Pb4CdS5 (space group I4/m, No. 87) / r2SCAN meta-GGA / calculated band-gap energy: 1.23 eV
NiSe2 (space group P-3m1), +2.4% biaxial strain in the (0001) plane / HSE06+D3(BJ) / calculated band-gap energy: 0.00 eV
Hf3ZnO (space group Cmcm, No. 63) / r2SCAN meta-GGA / calculated band-gap energy: 0.00 eV
CaLa2Al (space group P4/mmm) / r2SCAN meta-GGA / calculated band-gap energy: 0.00 eV
InGaAl2N4 (space group Amm2, No. 38), (001) in-plane biaxial strain of -1.5% / HSE06 hybrid DFT / calculated band-gap energy: 2.92 eV
Cs2AgAlBr6 (space group Fm-3m, No. 225) / HSE06 hybrid DFT / calculated band-gap energy: 2.47 eV
Tl4Ce3ScS8 (space group R-3m, No. 166) / HSE06 hybrid DFT / calculated band-gap energy: 2.04 eV
NH4SmHP3O10 (space group P-1, No. 2) / r²SCAN+rVV10 (remark: 4f levels left out) / calculated band-gap energy: 6.20 eV
BaHfGeO5 (space group C2/c, No. 15) / HSE06 hybrid DFT / calculated band-gap energy: 5.36 eV
Pt2CoNiAl6 (space group Pm, No. 6) / r2SCAN meta-GGA / calculated band-gap energy: 0.00 eV
CsTlPb2Cl6 (space group Amm2, No. 38) / HSE06 hybrid DFT / calculated band-gap energy: 3.21 eV
Na2HgGeSSe3 (space group Cm, No. 8) / DFT-LDA / calculated band-gap energy: 0.25 eV
Ag5Te2Se (space group C2/c, No. 15) / HSE06 hybrid DFT / calculated band-gap energy: 0.00 eV
NbO2 (niobium(IV) oxide) (space group Pbca, No. 61) / HSE06 hybrid DFT / calculated band-gap energy: 0.33 eV [experiment: NbO2 (I41/a): band gap 0.88 eV]
NaCuTe (space group P4/nmm, No. 129) / HSE06 hybrid DFT / calculated band-gap energy: 1.68 eV
Ta2WCO2 (space group Amm2), on the lattice of Ta2WCN2 / HISS+SOC / calculated band-gap energy: 0.00 eV